First-principles data

Formula & Symmetry & Functional & Result \\
\hline
Ba$_{2}$O$_{6}$PbZr & Fm$\bar{3}$m & MACE-MPA-0 (machine-learned potential) & cell volume (Z = 4) 636.4 Å³ \\
CuGaGeSiAs4 & I-4 & r2SCAN meta-GGA & cell volume 345.0 Å³; number of atoms in the cell 16; volume per atom 21.56 Å³ \\